Computed values

* Li2Ba2PAs [Pmm2]: PET-MAD-S 1.6 (machine-learned potential) unit-cell volume (6 atoms) 157.8 Å³
* Y18MnMo5O36 [P-1]: r2SCAN+U unit-cell volume 847.2 Å³, number of atoms in the cell 60, volume per atom 14.12 Å³
* orthorhombic IrPdB [Fdd2]: r2SCAN meta-GGA unit-cell volume (Z = 16) 594.7 Å³
* hexagonal ZrClF [P6₃/mmc]: DFT-LDA unit-cell volume (6 atoms) 127.5 Å³, volume per atom 21.25 Å³
* tetragonal Zr₂Au₂AlGa [P4̄m2]: GGA-PBEsol unit-cell volume (6 atoms) 121.4 Å³, volume per atom 20.24 Å³
* hexagonal Zn₂In₂S₅ [P6₃mc]: PBE+D3(BJ) unit-cell volume (Z = 2) 392.7 Å³
* orthorhombic Nb₃PtN [Pmmm]: MACE-MPA-0 (machine-learned potential) unit-cell volume (5 atoms) 74.71 Å³
* trigonal Mg₂SnS₃ [P3̄m1]: GGA-PBEsol unit-cell volume 117.8 Å³, number of atoms in the cell 6, volume per atom 19.63 Å³
* trigonal SrTiV₂O₈ [P3̄m1]: r2SCAN0 unit-cell volume (12 atoms) 171.9 Å³
* tetragonal FeRh₁₂Pt₃ [P4/mmm]: r2SCAN meta-GGA unit-cell volume (16 atoms) 223.2 Å³
* tetragonal BeIn₂GeN₄ [I4̄2m]: GGA-PBEsol unit-cell volume 194.6 Å³, number of formula units Z 2
* cubic LiScTe₂ [Fd3̄m]: r2SCAN meta-GGA unit-cell volume 1672 Å³, number of atoms in the cell 64
* monoclinic PdAuAg₄ [C2/m]: EAM (force field) unit-cell volume (12 atoms) 197.2 Å³, volume per atom 16.43 Å³
* Hf2Cr3Mn [R-3m]: vdW-DF3-opt1 unit-cell volume (hexagonal axes) 255.3 Å³, number of atoms in the cell 18
* cubic InZn₂Sn [Fm3̄m]: MS-PBEl unit-cell volume 335.9 Å³, number of atoms in the cell 16
* tetragonal Sr₂Pd [I4/mcm]: DFT-LDA unit-cell volume (Z = 4) 362.5 Å³
* trigonal Sc₄Ni₆SiGe [P3̄m1]: GGA-PBEsol unit-cell volume 163.6 Å³, number of formula units Z 1
* CuCrO2 [R-3m]: r2SCAN+U unit-cell volume (hexagonal axes, 12 atoms) 130.8 Å³, volume per atom 10.90 Å³
* tetragonal zirconium germanate [P4̄m2]: rigid-ion Morse (force field) unit-cell volume (Z = 1) 65.31 Å³
* tetragonal In₂TeS [P4/mbm]: PET-MAD-S 1.6 (machine-learned potential) unit-cell volume 472.2 Å³, number of formula units Z 4
* orthorhombic Nb₃MoSi₂Ge₂ [Pmm2]: SCAN+rVV10 unit-cell volume (8 atoms) 127.6 Å³
* orthorhombic BaLuAuS₂Te [Cmcm]: PET-MAD-S 1.6+D3(BJ) (machine-learned potential) unit-cell volume 641.5 Å³, number of atoms in the cell 24, volume per atom 26.73 Å³
* HfSn4Se9Te [P3m1]: BEEF-vdW unit-cell volume 446.7 Å³, number of formula units Z 1
* monoclinic Rh₂Pt₄In₃Sn₅ [Pm]: HSE06 hybrid DFT unit-cell volume 288.6 Å³, number of formula units Z 1